| Compound | Space group | Theory | Result |
|---|---|---|---|
| Ho2CdGe2 | P4/mbm | DFT-r2SCAN | ρλ figure of merit along the worst transport axis 40.2 ×10⁻¹⁶ Ω m² |
| Ba2PtSn3 | Pmm2 | DFT-r2SCAN | ρλ figure of merit along the worst transport axis 42.4 ×10⁻¹⁶ Ω m² |
| La2MgN | R3m | r²SCAN+rVV10 | ρλ figure of merit along the worst transport axis 67.1 ×10⁻¹⁶ Ω m²; spin polarisation of the current -27 % |
| Ni2MnTe6 | C2/m | r²SCAN+rVV10 | ρλ figure of merit along the worst transport axis 32.5 ×10⁻¹⁶ Ω m² |